Mg4CdSe5 (P3m1) by r2SCAN+rVV10 and r2SCAN → mean longitudinal polar phonon 37 meV
Mg6NiO8 (Fm-3m) by r2SCAN+U shifted to the HSE06 gap → refractive index at long wavelengths 1.95, electronic permittivity 3.81, refractive index at 589 nm 2.04, Abbe number 13, onset of direct absorption at 1 per μm 3.57 eV, calculated onset above band gap 0.38 eV
NaSr2LaFe2Os2O12 (P4/mmm) by r2SCAN+U → density 7.07 g/cm³, energy above competing phases 45 meV/atom
In3PO4 (P63) by r²SCAN → bulk modulus 19 GPa